Computed values

crystal; space group; method; result
TlPbSbCl6; P-31c; r²SCAN+rVV10; "Sb–Cl nearest-neighbor distance 2.67 angstrom; Pb–Cl nearest-neighbor distance 2.89 angstrom; Tl–Cl nearest-neighbor distance 3.15 angstrom"
YScMg4; F-43m; r²SCAN; "nearest-neighbour spacing d(Mg–Mg) 2.97 angstrom; Sc–Mg nearest-neighbor distance 3.48 angstrom; Y–Mg nearest-neighbor distance 3.49 angstrom"
Rb3GaO3; C2/m; r²SCAN; "Ga–O nearest-neighbor distance 1.84 angstrom; Rb–O nearest-neighbor distance 2.71 angstrom"
Y2Ni2In3; C2/m; r²SCAN; "Ni–In nearest-neighbor distance 2.64 angstrom; Y–Ni nearest-neighbor distance 2.97 angstrom"
AcPdBr; P-3m1; r²SCAN+rVV10; "nearest-neighbour spacing d(Pd–Pd) 2.68 angstrom; Pd–Ac nearest-neighbor distance 3.09 angstrom; Ac–Br nearest-neighbor distance 3.23 angstrom"
Cu14AlSi; Amm2; r²SCAN; "nearest-neighbour spacing d(Cu–Cu) 2.51 angstrom; Cu–Si nearest-neighbor distance 2.52 angstrom; Cu–Al nearest-neighbor distance 2.53 angstrom"
BaLaCu2Sb2; P-3m1; r²SCAN+rVV10; "Cu–Sb nearest-neighbor distance 2.59 angstrom; La–Cu nearest-neighbor distance 3.23 angstrom; Ba–Sb nearest-neighbor distance 3.54 angstrom"
La2IrIn8; P4/mmm; r²SCAN; "Ir–In nearest-neighbor distance 2.78 angstrom; nearest-neighbour spacing d(In–In) 2.93 angstrom; La–In nearest-neighbor distance 3.31 angstrom"
YAu2Al4; Pnma; r²SCAN; "Au–Al nearest-neighbor distance 2.58 angstrom; Y–Al nearest-neighbor distance 3.01 angstrom"
Rb3HgGe2Br9; P-3m1; r²SCAN+rVV10; "Ge–Br nearest-neighbor distance 2.71 angstrom; Hg–Br nearest-neighbor distance 2.78 angstrom; Rb–Br nearest-neighbor distance 3.86 angstrom"
LaIrIn5; P4/mmm; r²SCAN; "Ir–In nearest-neighbor distance 2.78 angstrom; nearest-neighbour spacing d(In–In) 2.93 angstrom; La–In nearest-neighbor distance 3.32 angstrom"
C8H10Br3Cu2NO2; P-1; r²SCAN+rVV10; "H–C nearest-neighbor distance 1.08 angstrom; C–O nearest-neighbor distance 1.21 angstrom; N–C nearest-neighbor distance 1.35 angstrom; nearest-neighbour spacing d(C–C) 1.37 angstrom; Cu–Br nearest-neighbor distance 2.35 angstrom"
BaErAgSe3; Cmcm; r²SCAN+rVV10; "Ag–Se nearest-neighbor distance 2.60 angstrom; Er–Se nearest-neighbor distance 2.87 angstrom; Ba–Se nearest-neighbor distance 3.22 angstrom"
Ba3Ag2Si2; C2/m; r²SCAN; "nearest-neighbour spacing d(Si–Si) 2.41 angstrom; Ag–Si nearest-neighbor distance 2.64 angstrom; Ba–Ag nearest-neighbor distance 3.36 angstrom"
Bi10Se3; R-3m; r²SCAN+rVV10; "Bi–Se nearest-neighbor distance 2.92 angstrom; nearest-neighbour spacing d(Bi–Bi) 3.03 angstrom"
RuBiAsO; P4/nmm; r²SCAN; "Bi–O nearest-neighbor distance 2.36 angstrom; Ru–As nearest-neighbor distance 2.41 angstrom"
Ce4PaS10; I4/m; r²SCAN; "Pa–S nearest-neighbor distance 2.78 angstrom; Ce–S nearest-neighbor distance 2.83 angstrom"
ErFeC2; Amm2; r²SCAN; "nearest-neighbour spacing d(C–C) 1.42 angstrom; Fe–C nearest-neighbor distance 1.92 angstrom; Er–C nearest-neighbor distance 2.57 angstrom"
Co2PdSe6; C2/m; r²SCAN+rVV10; "Co–Se nearest-neighbor distance 2.35 angstrom; Pd–Se nearest-neighbor distance 2.49 angstrom"
Al2Sn2Se5; C2/m; r²SCAN+rVV10; "Al–Se nearest-neighbor distance 2.29 angstrom; Sn–Se nearest-neighbor distance 2.77 angstrom"
Mg4RhAg2; R-3m; r²SCAN; "Mg–Ag nearest-neighbor distance 2.71 angstrom; Mg–Rh nearest-neighbor distance 2.76 angstrom"
LaNiPO; P4/nmm; r²SCAN; "Ni–P nearest-neighbor distance 2.24 angstrom; La–O nearest-neighbor distance 2.36 angstrom"
C15H8ClN2O3Re; C2/m; r²SCAN+rVV10; "H–C nearest-neighbor distance 1.08 angstrom; C–O nearest-neighbor distance 1.16 angstrom; N–C nearest-neighbor distance 1.33 angstrom; nearest-neighbour spacing d(C–C) 1.36 angstrom; Re–C nearest-neighbor distance 1.89 angstrom; Re–Cl nearest-neighbor distance 2.49 angstrom"
HfTa5W6; Immm; r²SCAN; "Ta–W nearest-neighbor distance 2.78 angstrom; Hf–W nearest-neighbor distance 2.83 angstrom"